DFT results

According to r²SCAN, Ag2SiS3 in P21/c has a dE_g/dT due to thermal expansion at 300 K of -0.07 meV/K, a band gap shift due to zero-point lattice expansion of -8 meV and an implicit (lattice dilation) shift of Eg at 300 K from its static-lattice value of -24 meV. At the r²SCAN level, Fr2PdCl6 in Fm-3m shows a dE_g/dT due to thermal expansion at 300 K of 0.16 meV/K, a band gap shift due to zero-point lattice expansion of 9 meV and an implicit (lattice dilation) shift of Eg at 300 K from its static-lattice value of 52 meV. At the r²SCAN level, MgSiAsP in Cc shows a constant-volume temperature coefficient of the bandgap at 300 K of -0.30 meV/K, an electron-phonon zero-point renormalization of the band gap (fixed lattice) of -73 meV and a vibrational correction to the static bandgap at 300 K without lattice expansion of -131 meV. At the r²SCAN level, In3AlN4 in Cm shows a constant-volume temperature coefficient of the bandgap at 300 K of -0.25 meV/K, an electron-phonon zero-point renormalization of the band gap (fixed lattice) of -123 meV and a vibrational correction to the static bandgap at 300 K without lattice expansion of -167 meV.